SrW2O6 (C2/m), -1% biaxial strain in the (001) plane
functional: DFT (PBEsol)
theoretical lowest direct bandgap: 1.310 eV

Li2CeN2 (P-3m1)
functional: r²SCAN+D4
theoretical lowest direct bandgap: 1.666 eV

As2S2Se (R-3m)
functional: r²SCAN+D3(BJ)
theoretical lowest direct bandgap: 1.019 eV

Ba2 S1 Te1 (R-3m)
functional: M06-SX
theoretical lowest direct bandgap: 2.651 eV

N1 O2 (P-1), 6 GPa
functional: RS-DDH
theoretical lowest direct bandgap: 5.529 eV

Ba1 Ca1 Te2 (P4/mmm)
functional: DFT-LDA
theoretical lowest direct bandgap: 1.604 eV

Cd1 Cu2 Se1 Si1 Te3 (Cm), uniaxially strained by -2% along [100]
functional: DFT (PBEsol)
theoretical lowest direct bandgap: 0.330 eV

pretulite (ScPO4)
functional: DFT-LDA
theoretical lowest direct bandgap: 4.772 eV